DFT results

compound & symmetry & method & result \\
\hline
Sb$_4$S$_3$Se$_3$ & Pmc2$_1$ & MACE-MPA-0+D3(BJ) (machine-learned potential) & volume of the unit cell 509.7 Å³; number of formula units Z 2; volume per atom 25.48 Å³ \\
YOCl & P4/nmm & DFT (LDA) & unit cell volume (Z = 2) 95.00 Å³ \\
Sc4Se3STe2 & C2 & r²SCAN+SOC & unit-cell volume 531.4 Å³; number of atoms in the cell 20; volume per atom 26.57 Å³ \\
MAX-phase GaSc$_2$C & - & DFT-r2SCAN & unit-cell volume 137.9 Å³; number of atoms in the cell 8 \\
Ru$_9$Mo & P$\bar{6}$m2 & GFN1-xTB (tight binding) & volume of the conventional unit cell 145.5 Å³; number of formula units Z 1; volume per atom 14.55 Å³ \\
Sc5RuIr4 & P4/mmm & DFT-r2SCAN & conventional cell volume (10 atoms) 164.7 Å³; volume per atom 16.47 Å³ \\
zinc-blende ZnS & F-43m & PBE+D3(BJ) & conventional cell volume (8 atoms) 155.7 Å³ \\
TaIrPdNi & I-4m2 & DFT-PBEsol & unit cell volume 112.0 Å³; number of atoms in the cell 8 \\